## MgV5O10 (P1)
r2SCAN+U results
C44: 88.0 GPa
C55: 82.0 GPa
C66: 71.5 GPa
C14: -17.9 GPa
C15: 2.9 GPa
C16: -30.5 GPa

## Y2RuAg2 (I4/mmm, #139)
r2SCAN results
C11: 162 GPa
C12: 62.3 GPa
C13: 72.1 GPa
C33: 125 GPa
C44: 41.9 GPa
C66: 46.1 GPa

## Ca3Zn2Ge4 (C2/m, #12)
r2SCAN results
C11: 92.1 GPa
C12: 47.8 GPa
C13: 28.2 GPa
C22: 130 GPa
C23: 19.3 GPa
C33: 125 GPa

## LaCu4Si3 (P4/mmm)
r2SCAN results
C11: 210 GPa
C12: 58.8 GPa
C13: 77.4 GPa
C33: 210 GPa
C44: 53.6 GPa
C66: 52.8 GPa

## monoclinic Cu2SiS3 (Cc, #9)
r2SCAN results
C44: 32.7 GPa
C55: 30.0 GPa
C66: 38.9 GPa
C15: -2.5 GPa
C25: 0.7 GPa
C35: 1.0 GPa

## KCo2As2 (I4/mmm)
r2SCAN results
C11: 122 GPa
C12: 36.7 GPa
C13: 32.1 GPa
C33: 62.0 GPa
C44: 29.0 GPa
C66: 63.4 GPa

## Hf3Ru4Sn (Pmmm, #47)
r2SCAN results
C11: 389 GPa
C12: 125 GPa
C13: 121 GPa
C22: 349 GPa
C23: 159 GPa
C33: 352 GPa

## NiRh6Zn (C2/m, #12)
r2SCAN results
C11: 401 GPa
C12: 190 GPa
C13: 146 GPa
C22: 354 GPa
C23: 195 GPa
C33: 395 GPa

## C4H16N2O8S2Zn (C2/m, #12)
r2SCAN+rVV10 results
C11: 38.8 GPa
C12: 8.3 GPa
C13: 19.0 GPa
C22: 46.0 GPa
C23: 11.4 GPa
C33: 24.6 GPa

## Y3RuGa3 (C2/m, #12)
r2SCAN results
C44: 58.2 GPa
C55: 39.2 GPa
C66: 46.6 GPa
C15: -11.7 GPa
C25: 9.5 GPa
C35: 2.0 GPa

## Ba6BiP3 (P21/m)
r2SCAN+rVV10 results
C11: 42.5 GPa
C12: 18.5 GPa
C13: 20.1 GPa
C22: 50.1 GPa
C23: 23.2 GPa
C33: 48.6 GPa

## B2S2O9 (C2)
r2SCAN+rVV10 results
C44: 36.8 GPa
C55: 37.7 GPa
C66: 67.5 GPa
C15: 7.7 GPa
C25: -27.7 GPa
C35: -1.6 GPa